Simulation summary

Ag$_{2}$SeO$_{4}$ (space group #70) / r2SCAN + spin-orbit coupling / valence-band spin-splitting energy: 0.00 meV / valence-band spin-splitting strength α$_{v}$: 0.00 eV Å / SOC-induced conduction-band spin splitting: 0.00 meV / spin-splitting coefficient α for conduction electrons: 0.00 eV Å
Y$_{3}$P$_{2}$S (space group #164) / r²SCAN / Drude plasma frequency: 4.15 eV / r.m.s. Fermi speed: 8.11 ×10⁵ m/s / ρ$_{0}$ × λ: 23.8 ×10⁻¹⁶ Ω m² / smallest principal plasma frequency: 3.45 eV / maximum plasma frequency: 4.46 eV / resistivity scaling figure of merit ρλ for the best axis: 20.8 ×10⁻¹⁶ Ω m²
Pb2CdSeSTe (space group Cm) / MACE-MPA-0 (machine-learned potential) / average volume per atom: 28.7 Å3/atom
CuAl$_{3}$Se (space group #166) / PBEsol / total magnetic moment per atom: 0.00 Bohr magnetons per atom
KZnSb (space group #194), absolute temperature 300 K / r2SCAN+rVV10 / phonon thermal conductivity: 3.1 W/mK / lattice thermal conductivity κ$_{l}$ in the absence of isotopic disorder: 3.2 W/mK / polycrystalline lattice thermal conductivity (100 nm grain size): 2.2 W/mK / lattice heat diffusivity: 2.4 mm²/s / constant-volume heat capacity: 1.32 MJ/(m³ K) / heat-capacity-weighted anharmonic phonon linewidth as a percentage of frequency: 2.3
Li$_{2}$NbF$_{6}$ (space group #162) / r2SCAN shifted to the HSE06 gap / computed excess of the optical onset over the energy gap: 0.07 eV / direct optical absorption onset E$_{onset}$ at 10 μm⁻¹: 7.71 eV / 589 nm absorption coefficient due to k-conserving transitions: 0.00 per μm / η$_{max}$ of an ideal 0.5 μm thick solar cell (direct transitions only): 5.0 %
NdPt$_{4}$Ge$_{12}$ (space group #204) / r²SCAN / DOS(E$_{F}$) (with SOC): 0.54 per eV per atom
Sc$_{3}$Pt$_{2}$In$_{3}$ (space group #189) / r²SCAN / CIELAB lightness: 80 / CIELAB red-green coordinate a*: 0.00 / yellowness (b*): 8 / metric chroma C*$_{ab}$: 8
NiInGa$_{2}$ (space group #63) / r²SCAN / real relative permittivity (n² − k²) at 633 nm: -10 / dielectric loss factor ε″ at 633 nm wavelength: 35
C$_{20}$H$_{22}$N$_{2}$NiO$_{10}$S$_{2}$ (space group #2) / r2SCAN+rVV10 / modulus of elasticity in shear: 10.1 GPa / tensile modulus: 26.0 GPa / lateral contraction ratio ν: 0.29 / ρ$_{calc}$: 1.73 g/cm³ / bulk modulus (K): 17.2 GPa / universal anisotropy factor A$_{U}$: 5.8
BaHfN$_{2}$ (space group #129) / r2SCAN + spin-orbit coupling / intrinsic a-axis conductivity per unit relaxation time (σ$_{a}$/τ) at T = 900 K: 0.00092 ×10¹⁸ per Ω m s / intrinsic c-axis conductivity per unit relaxation time (σ$_{c}$/τ) at T = 900 K: 4.5e-05 ×10¹⁸ per Ω m s
CoNiPt (space group #107) / r²SCAN / modulus of the nickel nuclear quadrupole coupling e²Qq/h: 11.7 MHz / max. NQR freq. (Ni): 5.83 MHz
ZnIn$_{2}$SnN$_{4}$ (space group #121) / HSE06 / lowest optical phonon frequency at Γ (imaginary shown as negative): 135.4 cm-1
CaPdP2O7 (space group Imma) / r²SCAN / E$_{hull}$: 0.0 meV/atom / cohesive energy E$_{c}$: 5.33 eV per atom / ρ$_{calc}$: 3.85 g/cm³
NbNi6Zn (space group P4/mmm) / r²SCAN / magnetic moment at the Nb site: -0.05 Bohr magnetons
tetragonal TaAs(001) with a fcc Al(111) overlayer, coincidence cell 2 / r2SCAN+rVV10 / minimum interfacial distance: 2.67 angstrom